Calculated properties

compound  symmetry  method  result
TlNaSbBr6  No. 149  r2SCAN+rVV10  formation energy -0.9 eV per atom
Sc3InS6  C2/c  r²SCAN  formation energy -1.8 eV per atom
InAg2Y8  No. 12  r²SCAN  elastic constant (C44) 37.1 GPa; elastic constant (C55) 13.7 GPa; elastic constant (C66) 31.6 GPa; elastic constant (C15) -2.8 GPa; elastic constant (C25) -3.5 GPa; elastic constant (C35) 1.8 GPa
Ca(VO)2(PO4)2·4H2O  No. 1  r2SCAN+U  magnetisation 0.092 T